First-principles data

formula & symmetry & experiment & theory & shear modulus of a randomly oriented polycrystal [GPa] & E_iso [GPa] & isotropic Poisson's ratio & elastic modulus C11 [GPa] & elastic modulus C12 [GPa] & elastic modulus C13 [GPa] \\
\hline
D024 TiNi3 & - & - & B3LYP & 91.2 & 236 & 0.296 & 325 & 125 & 127 \\
wolframite indium orthotantalate & P2/c & - & PBE & 67.5 & 179 & 0.322 & 241 & 135 & 136 \\
calcium metagermanate perovskite & Pnma & shear modulus 109 GPa (perovskite, isotropic aggregate) & rev-vdW-DF2 & 104 & 261 & 0.253 & 298 & 110 & 105 \\
Ni3P & I-4 & - & HSE06+D3 & 87.1 & 231 & 0.327 & 321 & 187 & 161 \\